First-principles data

With a learned potential, quasi-harmonic to first order, at constant pressure, on a structure that the potential relaxed and DFT didn't, we obtain for BeMg2Ni3 in R-3m a MLIP-predicted specific heat at constant pressure at 300 K of 135.6 J/(mol K).
With PET-OMat, quasi-harmonic to first order, at constant pressure (on a structure that the potential relaxed and DFT didn't), we obtain for LaRuGeSi in Cmcm a MLIP-predicted specific heat at constant pressure at 300 K of 93.6 J/(mol K).
Measurements on OV (Fm-3m) find a heat capacity of 45.4 J/(mol K) (298 K). Calculations on OV in Pmmn with a learned potential, quasi-harmonic to first order, at constant pressure, on a structure that the potential relaxed and DFT didn't yield a MLIP-predicted specific heat at constant pressure at 300 K of 40.2 J/(mol K).
With a learned potential, quasi-harmonic to first order, at constant pressure, on a structure that the potential relaxed and DFT didn't, we obtain for PdGe in Pnma a MLIP-predicted specific heat at constant pressure at 300 K of 48.4 J/(mol K).
With PET-OMat, quasi-harmonic to first order, at constant pressure (on a structure that the potential relaxed and DFT didn't), we obtain for Ag2Ca2NiZn4 in Cm a MLIP-predicted specific heat at constant pressure at 300 K of 225.0 J/(mol K).
Calculations on NiIn in Pm-3m with a learned potential, quasi-harmonic to first order, at constant pressure, on a structure that the potential relaxed and DFT didn't yield a MLIP-predicted specific heat at constant pressure at 300 K of 49.8 J/(mol K).
Calculations on MgRh6PbB in F-43m with a learned potential, quasi-harmonic to first order, at constant pressure, on a structure that the potential relaxed and DFT didn't yield a MLIP-predicted specific heat at constant pressure at 300 K of 205.2 J/(mol K).
Calculations on Al8Os3TiY2 in Cmcm with a learned potential, quasi-harmonic to first order, at constant pressure, on a structure that the potential relaxed and DFT didn't yield a MLIP-predicted specific heat at constant pressure at 300 K of 318 J/(mol K).